First-principles data

Compound	Space group	Case	expt.	Functional	Remark	Result
Ba$_2$Hf$_3$S$_8$	C2/m	-	-	r2SCAN and r2SCAN+rVV10	-	static dielectric constant 17.4
Co2RhAl3	P4/mmm	-	-	r2SCAN meta-GGA	-	field gradient Vzz (Co) -1.15 ×10²¹ V/m²; field gradient's asymmetry (Co) 0.00; quadrupole coupling size (Co) 11.7 MHz; highest NQR line (Co) 2.51 MHz; field gradient Vzz (Rh) 1.37 ×10²¹ V/m²; field gradient's asymmetry (Rh) 0.00
Zr2VMn	R-3m	-	-	r2SCAN meta-GGA	doubtful	formation energy 0.04 eV per atom
TiW$_2$Al$_5$	P4/mmm	+0.5% [110] uniaxial strain	-	LAK	-	density of states within about 0.2 eV of the Fermi level 0.506 states/eV per atom
Rb2PbZnF6	Fm-3m	Br substituting for F, 1 in 24	-	r2SCAN meta-GGA	-	mean distance from the doped site to its nearest neighbour 2.356 Å; change in volume per atom 4.260 %
Li$_3$YN$_2$	Ia-3	-	-	HSE06 hybrid DFT	-	volume 11.8 Å³ per atom
C$_{30}$H$_{26}$Cu$_3$N$_4$O$_{10}$(010) slab	P-1	terminated by H (out of 4 H), with a half layer of H, C, C, a half layer of H, C, 3 H (out of 4 H) and C beneath	-	r2SCAN+rVV10	-	surface energy 0.09 J/m²
TlPb$_2$LaBr$_8$	P2/m	-	-	r2SCAN+rVV10	-	energy above hull 91 meV/atom; cohesive energy 3.43 eV/atom; density 5.16 g/cm³; formation energy with spin-orbit coupling -1.314 eV/atom
Ca2Pt2Ga	Immm	-	-	r2SCAN meta-GGA	-	density 8.496 g/cm³; mean distance to the nearest neighbour 2.751 Å; lattice constant a 4.194 Å; lattice constant b 5.667 Å; lattice constant c 8.882 Å; mean distance from the Ga site to its 4 nearest neighbours 2.547 Å
Dy$_5$Rh$_2$O$_{12}$	C2/m	-	-	r2SCAN meta-GGA	-	site moments without 4f moments (Rh) 0.70 μB
CuTaS$_2$	P6$_3$/mmc	-	-	r2SCAN meta-GGA	-	states at the Fermi level per eV per atom of its element (Cu 3d) 0.004; states at the Fermi level per eV per atom of its element (Ta 5d) 0.091; states at the Fermi level per eV per atom of its element (S 3p) 0.009
SrIr2P2	P3221	holes	-	r2SCAN+SOC	The undoped crystal's own electrons and holes change the coefficient by 10 μV/K or more up to 10¹⁸ per cm³ at 300 K, up to 10²⁰ at 600 K and up to 10²⁰ at 900 K, and the second set's often at heavier doping and lower temperature too. Those values, of which some even have their sign reversed, hang on the gap, and on giving electrons and holes the same relaxation time. r2SCAN usually makes a gap too narrow. HSE06 gives these bands a gap of 0.51 eV	Seebeck coefficient at 600 K (doping 1e+18 per cm³) -45 μV/K; Seebeck coefficient at 600 K (doping 1e+19 per cm³) 35 μV/K; Seebeck coefficient at 600 K (doping 1e+20 per cm³) 257 μV/K; Seebeck coefficient at 600 K (doping 1e+21 per cm³) 118 μV/K
LiOsO$_3$	R-3c	-	-	r2SCAN meta-GGA	has imaginary modes	most imaginary phonon frequency -152 cm-1; highest phonon frequency 780 cm-1
Hf$_2$Ta$_3$N$_4$	P-3m1	-	-	r2SCAN meta-GGA	-	formation energy -1.42 eV per atom
ZnCo2Se4	Fd-3m	-	-	r2SCAN meta-GGA	-	volume 18.5 Å³ per atom
ZnAl$_2$O$_4$ spinel	Fd-3m	-	a = 8.085 Å (gahnite, spinel, 299 K, X-ray diffraction)	HSEsol	-	lattice constant a 8.025 Å
Sr$_3$GdSb$_3$	Cc	-	-	r2SCAN+rVV10	-	formation energy -1.30 eV per atom
NaLi$_2$AgI$_4$	I-42m	-1.5% [110] uniaxial strain	-	r2SCAN meta-GGA	without LO-TO splitting	highest zone-center phonon 280 cm⁻¹
orthorhombic MnCoSi	-	T/K = 600	-	r2SCAN meta-GGA	-	frequency below which heat is carried (50%) 93 cm-1; frequency below which heat is carried (90%) 181 cm-1
MnH2	I4/mmm	at 10 GPa	-	HSE06 hybrid DFT	not the ground state	calculated band gap 0.00 eV
La2AgPdO6	P-1	-	-	r2SCAN meta-GGA	-	calculated least direct gap 0.46 eV
MnFe$_3$Co	-	(010)-cut slab, roughly 8 angstroms thick, using the ordered phase's crystallographic axes	-	HISS	doubtful	work function 4.64 eV
Ta2WSiC4	P3m1	+0.8% biaxial strain in the (0001) plane	-	MACE-MPA-0 (machine-learned potential)	-	volume 12.9 Å³ per atom
La2CuInSe5	Cmc21	-	-	r2SCAN meta-GGA	-	formation energy -1.51 eV per atom